Computed values

According to r²SCAN+rVV10, F-43m ScAuSn(110) on F-43m CdTe(110) has a work of interfacial separation of 1.51 J m-2, a d_min (film–substrate) of 2.75 Å and an interfacial dipole shift of 0.15 eV.

At the r2SCAN level, hexagonal TiNiAl (space group P-62m) shows a ħω_p of 2.32 eV, a Fermi-surface rms average of vF of 2.32 ×10⁵ m/s, a product of resistivity and mean free path of 24.5 ×10⁻¹⁶ Ω m², a minimum plasma energy ħω_p of 0.75 eV, a highest plasma frequency ωp in any direction of 3.87 eV and a ρ0λ along the best axis of 9.10 ×10⁻¹⁶ Ω m².

At the r2SCAN level, orthorhombic La8In3Ga (space group Cmc21) shows a ΔEf of -0.49 eV/atom.

According to r2SCAN, orthorhombic NbWB2 (space group Pmc21) has a density of states at the Fermi level of 0.38 per eV per atom.